DFT results

We ran r²SCAN+rVV10 on NiP2S6 (#5) and found that its conduction-band mass along the layers is 0.98 mₑ, its conduction-band density-of-states effective mass is 2.1 mₑ, its effective density of states for electrons at T = 300 K is 7.7e+19 cm⁻³, its energy difference between the first and second conduction bands is 0.28 eV, its hole effective mass mh* is 1.6 mₑ and its effective mass of holes within the layers is 1.2 mₑ.
When Ca6AgIn2 (P-3m1) is calculated with r2SCAN, the electric field gradient Vzz at Ag is 6.81 ×10²¹ V/m² and the Ag quadrupolar asymmetry parameter ηQ is 0.00.
We ran r2SCAN on ordered Rb1.5Na0.5BeH4 (#164) and found that its absolute value of eQV_zz/h at the beryllium nucleus is 0.252 MHz and its highest-frequency Be NQR line is 0.126 MHz.
We ran HSE06 on MgCrGaS4 (#74) and found that its calculated maximum bandgap in the neighbourhood of the Fermi energy is 1.944 eV, its calculated energy gap between occupied and unoccupied states is 1.944 eV and its maximum spin magnetic moment on a single atom is 2.973 μ_B.
When Sr5SnSe6 (#12) is calculated with r²SCAN+rVV10, the formation energy is -2.05 eV/atom.
When Fr2HgH4 (Pnma) is calculated with r2SCAN, the E_hull is 0.0 meV/atom, the crystal density is 6.20 g/cm³ and the energy of formation including the spin-orbit interaction is -0.190 eV/atom.
We ran r²SCAN with spin–orbit coupling on electrons in Sr3Sc2O6 (#139) and found that its maximum PF/τ at 300 K is 6.0 ×10¹⁰ W/(m K² s), its maximum PF/τ at 600 K is 12 ×10¹⁰ W/(m K² s) and its maximum PF/τ at 900 K is 17 ×10¹⁰ W/(m K² s).
We ran PBEsol on Ti4Cr3C2N5 (#160) (using the Hf4Cr3C2N5 cell parameters) and found that its D(E) averaged from about 0.4 eV below to about 0.4 eV above EF is 0.552 states/eV per atom, its spin polarization ratio near the Fermi energy is 23.38 % and its maximum spin magnetic moment on a single atom is 2.411 μ_B.